PBEsol+DMFT at 600 K run on Na4Mn2O5 in Fddd finished: magnetic-ion contribution to the states at the poorer edge of the DMFT gap (0 if there is no gap or a wide band sets it) = 61 %, average long-lived magnetic moment of the Mn atoms from DMFT = 3.85 μ_B
r²SCAN + SOC run on InNbB2O6 in Pmn21, p-type carriers finished: 600 K Seebeck coefficient when doped to 1e+18 carriers per cubic centimeter = 687 uV/K, 600 K Seebeck coefficient when doped to 1e+19 carriers per cubic centimeter = 489 uV/K, 600 K Seebeck coefficient when doped to 1e+20 carriers per cubic centimeter = 295 uV/K, 600 K Seebeck coefficient when doped to 1e+21 carriers per cubic centimeter = 126 uV/K
r²SCAN+rVV10 with HSE06 band edges run on film of cubic ZrIr3 (110) on orthorhombic Sr2In2O5 (100) (remark: this method failed a lab check: a barrier's change between two metals on one substrate) finished: Schottky barrier to the conduction band = 0.263 eV, Schottky barrier to the valence band = 2.04 eV
PBEsol run on WMn2Pt in P4/mmm, +1.6% uniaxial strain along [110], other dimensions held finished: lowest zone-center optical phonon frequency (negative if imaginary) = 108.2 cm⁻¹
r2SCAN run on BaLaMgTaO6 in P21 finished: E_form = -3.39 eV per atom
r2SCAN run on HfCoP in Pnma finished: % change in a per 1% change in cell volume = 0.34, per cent change in b-axis length for a unit-cell volume change of 1 per cent = 0.31, percent change in lattice parameter c per 1% change in volume = 0.35
r2SCAN run on TaWFe4 in F-43m finished: N(E_F) including spin-orbit coupling = 0.58 per eV per atom, cohesive energy with SOC = 5.57 eV per atom
r2SCAN run on La2Pd7Al12 in P-6 finished: lanthanum 5d density of states at the Fermi energy per eV per lanthanum atom = 0.55, lanthanum 4f density of states at the Fermi energy per eV per lanthanum atom = 0.041, palladium 4d density of states at the Fermi energy per eV per palladium atom = 0.13, aluminum 3p density of states at the Fermi energy per eV per aluminum atom = 0.22
HSE06 + SOC run on AgMgInSe3 in Cm, conduction electrons finished: 600 K Seebeck coefficient when doped to 1e+18 carriers per cubic centimeter = -345 uV/K, 600 K Seebeck coefficient when doped to 1e+19 carriers per cubic centimeter = -163 uV/K, 600 K Seebeck coefficient when doped to 1e+20 carriers per cubic centimeter = -51 uV/K
r2SCAN run on BaTiS3 (barium titanium sulfide) in Pnma, (001)-oriented surface finished: γ_surf = 0.31 J/m^2
r2SCAN run on HoZn3 in Pnma, (100)-oriented surface, Zn-terminated, with Zn beneath finished: azimuthally averaged tensile surface stress = 0.0 N/m
r2SCAN run on Tl2Pt2O7 in Fd-3m finished: ω_max = 723 cm⁻¹, mean phonon frequency = 362 cm⁻¹, Debye characteristic temperature from the first moment of the phonon spectrum = 694 K, maximum phonon gap = 70 cm⁻¹, vibrational energy at 0 K = 67.3 meV per atom, specific heat at constant volume at 298 K = 0.227 kJ/(kg K)